r2SCAN+rVV10 gives BaSc2P2 [I4/mmm, no. 139] a Ba-site Vzz of -4.71 ×10²¹ V/m², a Ba quadrupolar asymmetry parameter ηQ of 0.00, a Ba quadrupolar coupling constant CQ (absolute value) of 26.9 MHz, a highest-frequency Ba NQR line of 13.4 MHz, a Sc-site Vzz of 1.86 ×10²¹ V/m² and a Sc quadrupolar asymmetry parameter ηQ of 0.00.
DFT-r2SCAN gives Ca2CoNi2As3 [Immm] a Co-site Vzz of -2.86 ×10²¹ V/m², a Co quadrupolar asymmetry parameter ηQ of 0.13, a Co quadrupolar coupling constant CQ (absolute value) of 29.0 MHz and a highest-frequency Co NQR line of 6.21 MHz.
r2SCAN + SOC gives electron transport in CsBrO3 (caesium bromate) [R3m, no. 160] a thermoelectric power (TEP) at 900 K with doping of 1e+18 per cubic centimetre of -693 uV/K, a thermoelectric power (TEP) at 900 K with doping of 1e+19 per cubic centimetre of -496 uV/K, a thermoelectric power (TEP) at 900 K with doping of 1e+20 per cubic centimetre of -305 uV/K and a thermoelectric power (TEP) at 900 K with doping of 1e+21 per cubic centimetre of -150 uV/K.
HSE06 + SOC predicts that p-type carriers in larnite (calcium orthosilicate) (remark: The holes are so heavy that they may hop rather than move in bands, which the calculation assumes) has a thermoelectric power (TEP) at 900 K with doping of 1e+18 per cubic centimetre of 845 uV/K, a thermoelectric power (TEP) at 900 K with doping of 1e+19 per cubic centimetre of 647 uV/K, a thermoelectric power (TEP) at 900 K with doping of 1e+20 per cubic centimetre of 448 uV/K and a thermoelectric power (TEP) at 900 K with doping of 1e+21 per cubic centimetre of 249 uV/K.
DFT-r2SCAN gives Sr2Pd4GeAs3 [P-4m2, no. 115] a B0 of 95 GPa.
DFT-r2SCAN gives Cu5Zn [Cmmm, no. 65] an absorption cross section per unit volume of a small sphere in water from 400 to 700 nm of 29 μm²/μm³ and an absorption cross section per unit volume of a small sphere in water from 700 to 1350 nm of 0.68 μm²/μm³.
DFT-r2SCAN gives BaNi2Sb2 [C2/m, no. 12] a Ba-site Vzz of -5.35 ×10²¹ V/m², a Ba quadrupolar asymmetry parameter ηQ of 0.27, a Ba quadrupolar coupling constant CQ (absolute value) of 30.5 MHz, a highest-frequency Ba NQR line of 15.4 MHz, a Ni-site Vzz of -1.54 ×10²¹ V/m² and a Ni quadrupolar asymmetry parameter ηQ of 0.80.
DFT-PBEsol predicts that Sn2Si3C4Ge [R3m, no. 160] has a lowest optical phonon frequency at Γ (imaginary shown as negative) of 63.95 cm^-1.